Calculations on ScRhZn (space group Cmcm, #63) with r2SCAN yield a volume of the conventional unit cell (Z = 4) of 198.2 Å³.